First-principles data

We ran HSE on O₈Sn₃Sr₂ (P6₃mc) and found that its calculated Eg is 3.65 eV. When PtSr₂ (I4/mcm) is calculated with r²SCAN, the shear modulus G is 17 GPa and the Young's modulus is 45 GPa. When NdCuSi (P63/mmc) is calculated with PBEsol+U, the density of electronic states g(E) within roughly 0.2 eV on either side of the Fermi level is 0.501 states/eV per atom, the near-EF spin polarization is 42.02 % and the highest spin moment of any atom is 3.030 μB. When Ho on Ba's site in Ba2GeO4 (P21/c) (site 4e at 0.04 -0.0 0.3, in the growth that favours it most) is calculated with r²SCAN with HSE06 band edges, the defect formation enthalpy with the Fermi energy at midgap is 0.08 eV. We ran DFT-LDA on Ni₆Si₄Ta (P6̄m2) and found that its density of electronic states g(E) within roughly 0.4 eV on either side of the Fermi level is 0.459 states/eV per atom. We ran GGA-PBEsol on Au₂BiIn (Pm) (at 8 gigapascals) and found that its lowest zone-center optical phonon frequency (negative if imaginary) is 35.37 1/cm. When Co₃FeSi₄Y₂ (P4̄m2) is calculated with r²SCAN, the absorptive part of the interband relative permittivity at 3 eV is 11 and the absorptive part of the interband relative permittivity at 5 eV is 7.4. When a-Te₄₉Se₃₈Sb₁₃ is calculated with r²SCAN+rVV10 (remark: a learned potential made the glass), the mass per unit volume is 5.420 g/cc, the Young's modulus is 18.153 GPa, the CN_avg is 2.327, the avg. bond length is 2.700 Å and the formation energy per atom is 0.021 eV atom⁻¹. When the O 1s core level of Bi₂GeO₅ (Cmc2₁) is calculated with HSE, the binding energy relative to the valence band maximum is 527.20 eV. When quadruple perovskite CaCu₃Mn₄O₁₂ is calculated with GW (G₀W₀@HSE06), the absolute energy difference between the majority- and minority-spin VBMs is 0.60 eV, the energy separation between the spin-up and spin-down conduction band minima is 0.87 eV, the quasiparticle renormalization factor Z at the VBM is 0.74 and the Z_CBM is 0.73. When Nb2Ni3Cu (P63/mmc) is calculated with r²SCAN, the Nb magnetic moment is 0.56 μB, the Ni magnetic moment is 0.42 μB and the Cu magnetic moment is 0.05 μB. We ran r²SCAN on Co₇Rh₃ (C2/m) and found that its density of electronic states at εF is 0.78 per eV per atom.